[PET-OMat-S (machine-learned potential)] Co1 Fe9 Pd1 Pt1 (#6): unit cell volume (12 atoms) = 150.8 Å³, volume per atom = 12.57 Å³
[r²SCAN+rVV10] AcO (P3m1): unit cell volume = 871.7 Å³, number of formula units Z = 19
[SevenNet-l3i5 (machine-learned potential)] erbium (#194): unit cell volume = 61.90 Å³, number of atoms in the cell = 2
[r²SCAN] L12 TiPd3 (Pm-3m): unit cell volume (Z = 1) = 59.22 Å³